Compound	Symmetry	Case	Functional	Share of the lattice thermal conductivity that is tunnelling between modes at 300 K by the Boltzmann equation in a learned potential, with one element's mass changed [%]	Share of the heat-carrying phonons' scattering that is by four-phonon collisions at 300 K by the Boltzmann equation in a learned potential, with one element's mass changed [%]	Free path beyond which half of the heat is carried at 300 K by the Boltzmann equation in a learned potential, with one element's mass changed [nm]	Lattice thermal conductivity along a at 300 K by the Boltzmann equation in a learned potential, with one element's mass changed [W/(m K)]	Lattice thermal conductivity along b at 300 K by the Boltzmann equation in a learned potential, with one element's mass changed [W/(m K)]	Lattice thermal conductivity along c at 300 K by the Boltzmann equation in a learned potential, with one element's mass changed [W/(m K)]
Cd₄ZnTe₅ (cadmium zinc telluride)	No. 82	temperature: 300, mass of: Zn, mass: 112.4	Boltzmann equation in PET-MAD, on a structure that the potential relaxed and DFT didn't, with Zn's mass set to 112.4	2.61	27.0	177.0	5.19	5.19	4.79
NaFeO2	R-3m	temperature: 300, mass of: Na, mass: 107.9	Boltzmann equation in PET-OMat, on a structure that the potential relaxed and DFT didn't, with Na's mass set to 107.9	2.41	12.1	22.6	9.75	9.75	7.40